First-principles data

Crystal, Space group, Functional, Cell volume [Å³], Number of atoms in the cell
Co3Al2Si3O12, No. 230, revPBE, 1578, 160